First-principles data

AgCrSnSe4 (Imma), at 600 K by DFT-r2SCAN → wavenumber below which modes carry 50% of the heat in a polycrystal with 100 nm grains 36 1/cm, wavenumber below which modes carry 90% of the heat in a polycrystal with 100 nm grains 116 1/cm
NaBC4O8 (Cmcm), at 300 K by DFT-r2SCAN → wavenumber below which modes carry 50% of the heat in a polycrystal with 100 nm grains 56 1/cm, wavenumber below which modes carry 90% of the heat in a polycrystal with 100 nm grains 124 1/cm